Computed values

Crystal & Symmetry & System & Functional & Remark & Result \\
\hline
Cs3O4F & I4/mmm & on the lattice of Rb3O4F & GGA-PBEsol & - & N(E) within ~0.2 eV of E$_{F}$ 1.058 states/eV per atom \\
CuIn2Bi & R3m & at 6 GPa & AM05 & - & N(E) within ~0.2 eV of E$_{F}$ 0.416 states/eV per atom; avg. Fermi velocity v$_{F}$ 9.462 10⁵ m/s \\
TiPd$_{2}$Sn & P4/mmm, tetragonal & - & vdW-DF-cx & - & N(E) within ~0.2 eV of E$_{F}$ 0.355 states/eV per atom; avg. Fermi velocity v$_{F}$ 5.264 10⁵ m/s \\
MoIrRh$_{3}$Ni$_{3}$ & P$\bar{4}$m2, tetragonal & - & HSE06 & - & N(E) within ~0.2 eV of E$_{F}$ 0.912 states/eV per atom \\
B2 lead monoselenide & - & - & rSCAN & - & N(E) within ~0.2 eV of E$_{F}$ 0.377 states/eV per atom; avg. Fermi velocity v$_{F}$ 4.403 10⁵ m/s \\
Ba$_{3}$Pd$_{2}$Ge$_{4}$ & - & (110) thin film, about 8 Å thick (on the ordered crystal's own axes) & GGA-PBEsol & - & N(E) within ~0.2 eV of E$_{F}$ 0.673 states/eV per atom \\
V3WCo2Ge3 & Amm2 & - & r²SCAN & - & N(E) within ~0.2 eV of E$_{F}$ 0.778 states/eV per atom \\
CoAl$_{7}$ & Fm$\bar{3}$m, cubic & on the lattice of CoPd7 & PBEsol+SOC & - & N(E) within ~0.2 eV of E$_{F}$ 0.514 states/eV per atom; highest spin moment of any atom 0.002 μ_B \\
Pt2CuIn & I4/mmm & - & r2SCAN+SOC & - & N(E) within ~0.2 eV of E$_{F}$ 0.277 states/eV per atom; avg. Fermi velocity v$_{F}$ 9.359 10⁵ m/s \\
Ga$_{2}$AsTe & P6$_{3}$/mmc, hexagonal & - & r²SCAN & doubtful & N(E) within ~0.2 eV of E$_{F}$ 0.358 states/eV per atom \\
Cr2TaMoC4 & Pmm2 & +1.5% uniaxial strain along [010], other dimensions held & MS2 & - & N(E) within ~0.2 eV of E$_{F}$ 0.485 states/eV per atom \\
TiVCo$_{2}$Sb$_{2}$ & P$\bar{4}$m2, tetragonal & - & TM & - & N(E) within ~0.2 eV of E$_{F}$ 0.639 states/eV per atom; spin polarisation near the Fermi level 85.92 %; highest spin moment of any atom 1.119 μ_B \\
IrRh$_{2}$In$_{4}$(10$\bar{1}$1) surface & R$\bar{3}$m, rhombohedral & 3.8 Å film & optB88-vdW & - & N(E) within ~0.2 eV of E$_{F}$ 0.664 states/eV per atom \\
Fe$_{2}$InS$_{2}$ & I4/mmm, tetragonal & - & MS-PBEl & - & N(E) within ~0.2 eV of E$_{F}$ 0.365 states/eV per atom \\
Mo$_{2}$GaC & R$\bar{3}$m, rhombohedral & on the lattice of Cr2GaC & GGA-PBEsol & doubtful: it relaxed to a cell whose proportions differ from the given one's by over 8% & N(E) within ~0.2 eV of E$_{F}$ 0.793 states/eV per atom; avg. Fermi velocity v$_{F}$ 3.789 10⁵ m/s \\
SnZr$_{2}$Se$_{3}$Te$_{3}$ & Cm, monoclinic & - & LDA & - & N(E) within ~0.2 eV of E$_{F}$ 0.302 states/eV per atom \\
WSi$_{2}$C$_{3}$ & I$\bar{4}$m2, tetragonal & - & r²SCAN & - & N(E) within ~0.2 eV of E$_{F}$ 0.519 states/eV per atom \\
Hf$_{2}$VRu & P4/mmm, tetragonal & on the lattice of Hf2TaRu & r²SCAN & - & N(E) within ~0.2 eV of E$_{F}$ 1.179 states/eV per atom; avg. Fermi velocity v$_{F}$ 3.296 10⁵ m/s; G$_{Hill}$ 69.34 GPa; aggregate Young's modulus Y (VRH) 175.4 GPa; C$_{11}$ 263.9 GPa; C$_{12}$ 69.73 GPa \\
SrMgZnGa$_{2}$(100) surface & I$\bar{4}$m2, tetragonal & 8.7 Å film & HSE06 & - & N(E) within ~0.2 eV of E$_{F}$ 0.413 states/eV per atom \\
PdNi$_{6}$ & R$\bar{3}$m, rhombohedral & - & r²SCAN & - & N(E) within ~0.2 eV of E$_{F}$ 1.277 states/eV per atom; spin polarisation near the Fermi level -75.94 %; highest spin moment of any atom 0.812 μ_B \\
Ru2IrO6 & - & (0001) film, about 8 Å thick ({111} on the underlying cubic axes), with Se for the outermost O & rMS-RPBEl & - & N(E) within ~0.2 eV of E$_{F}$ 0.403 states/eV per atom; spin polarisation near the Fermi level -97.90 %; highest spin moment of any atom 1.203 μ_B \\
Ta$_{2}$MoOs & Fm$\bar{3}$m, cubic & +3% biaxial strain in the (111) plane & AM05 & - & N(E) within ~0.2 eV of E$_{F}$ 0.266 states/eV per atom; avg. Fermi velocity v$_{F}$ 4.585 10⁵ m/s \\
Nb2Pt & I4/mcm & at 6 GPa & TASK & - & N(E) within ~0.2 eV of E$_{F}$ 0.806 states/eV per atom \\
Ag2Sb2SeS5 & Cm & - & LDA & - & N(E) within ~0.2 eV of E$_{F}$ 0.485 states/eV per atom \\
CoIr$_{2}$Si$_{4}$ & C2/m, monoclinic & on the lattice of CoIr2Ge4 & GGA-PBEsol & - & N(E) within ~0.2 eV of E$_{F}$ 0.343 states/eV per atom; spin polarisation near the Fermi level 0.83 %; highest spin moment of any atom 0.393 μ_B \\
ZrMoS$_{2}$Te$_{2}$ & P$\bar{6}$m2, hexagonal & - & MVS & - & N(E) within ~0.2 eV of E$_{F}$ 0.529 states/eV per atom; highest spin moment of any atom 0.007 μ_B \\